Computed values

Compound & Symmetry & Functional & Result \\
\hline
titanium molybdenum tantalum sulfide TiMo$_{2}$TaS$_{8}$ & Pmm2 & rVV10 & unit-cell volume 230.3 Å³; number of atoms in the cell 12 \\
lithium silver gallium sulfide LiAgGa$_{2}$S$_{4}$ & I$\bar{4}$2m & PET-MAD-S 1.6 (machine-learned potential) & unit-cell volume (Z = 2) 330.2 Å³ \\
Ta6Mo & I4/mmm & DFT (r2SCAN) & unit-cell volume 247.1 Å³; number of atoms in the cell 14 \\
RhAuZn intermetallic & Pmma & DFT (r2SCAN) & unit-cell volume 178.4 Å³; number of atoms in the cell 12 \\
FeAlO2(OH)2 & Fdd2 & DFT (r2SCAN) & unit-cell volume 487.7 Å³; number of formula units Z 8 \\
LaTlSTe & R3m & DFT (PBEsol) & unit-cell volume (hexagonal axes) 383.1 Å³; number of formula units Z 3 \\
SrCF & C2/m & DFT (r2SCAN) & unit-cell volume (12 atoms) 212.8 Å³ \\
HfPtGa$_{2}$ intermetallic & Cmcm & DFT (r2SCAN) & unit-cell volume 265.0 Å³; number of atoms in the cell 16 \\